DFT results

## Cs<sub>3</sub>P<sub>7</sub> in P4<sub>1</sub>, #76, share: 20
PBE0 with 20% exact exchange results
E<sub>g</sub> (PBE0, α = 20%): 3.51 eV